Simulation summary

We ran r2SCANh on triclinic TiTe7Se8O32 (#1) and found that its magnetic moment is 0.00 μB per formula unit. When cubic intermetallic NbCo4In (#216) is calculated with DFT (r2SCAN), the net magnetic moment is 6.07 μB per formula unit. When orthorhombic intermetallic Mn6Au2Sn (#63) is calculated with DFT (r2SCAN), the net magnetic moment is 0.00 μB/formula unit. We ran r2SCAN+rVV10 on In3Se3S (P-3m1) and found that its total magnetic moment is 0.00 μB per formula unit. When tetragonal strontium indium tantalum oxide (SrIn2Ta2O7) (#139) is calculated with r2SCAN+rVV10, the net magnetic moment is 0.00 μB per formula unit. When Ba3Cr2O6 (R-3c) is calculated with r2SCAN+U, the magnetic moment is 0.00 μB/formula unit. When beta-gallium monosulfide (#194) is calculated with r2SCAN+rVV10, the magnetic moment is 0.00 μB/formula unit. We ran DFT (r2SCAN) on orthorhombic samarium thorium germanide (SmThGe2) (#63) (remark: 4f moments left out) and found that its net moment is 0.00 μB/formula unit. We ran r2SCAN+rVV10 on rhombohedral zinc gallium zirconium nitride (ZnGaZrN3) (#160) and found that its magnetic moment is 0.00 μB/formula unit. We ran DFT (r2SCAN) on tetragonal calcium manganese iridium silicide (Ca2MnIrSi2) (#129) and found that its net magnetic moment is 0.00 μB per formula unit. When CsMgBr3 (P63/mmc) is calculated with hybrid DFT (HSE06), the magnetic moment is 0.00 μB per formula unit. We ran PBE+U on orthorhombic magnesium cobalt fluoride (MgCo5F12) (#65) (remark: another spin order may be lower) and found that its net moment is 3.01 μB/formula unit. When orthorhombic intermetallic ZrFe2Al5 (#67) is calculated with DFT (r2SCAN), the magnetic moment per formula unit is 0.00 μB. When Cd5Se4S (P3m1) is calculated with HSE06+D3, the total spin moment is 0.00 μB/formula unit. When monoclinic calcium magnesium nickel germanide (CaMg2NiGe3) (#12) is calculated with DFT (r2SCAN), the magnetic moment is 0.00 μB/formula unit. When tetragonal intermetallic ZrNiAl5 (#123) is calculated with DFT (r2SCAN), the total magnetic moment is 0.00 μB/formula unit. When Mn4CrO8 (Cm) is calculated with r2SCAN+U, the magnetic moment is 0.00 μB/formula unit. We ran DFT (LDA) on antiferrodistortive europium titanium oxide (remark: other calculations of this phase find no net moment) and found that its net magnetic moment is 6.79 μB per formula unit. When hexagonal intermetallic PdPb (#194) is calculated with DFT (r2SCAN), the total spin moment is 0.00 μB per formula unit. When triclinic potassium strontium nickel oxide (KSr2Ni2O6) (#2) is calculated with r2SCANh (remark: the magnetic order is undecided), the total magnetic moment is 1.00 μB/formula unit. We ran PW91 on tetragonal Mn6SnGeC2 (#123) (remark: another spin order may be lower) and found that its magnetic moment is 5.87 μB/formula unit. When tetragonal calcium tin selenide (Ca3SnSe4) (#123) is calculated with r2SCAN+rVV10, the net moment is 0.00 μB/formula unit. We ran r2SCAN+D4 on trigonal La2GeBr2 (#164) and found that its net magnetic moment is 0.00 μB per formula unit. When L21 CeAu2In is calculated with PBEsol+SOC, the total spin moment per formula unit is 0.49 μB.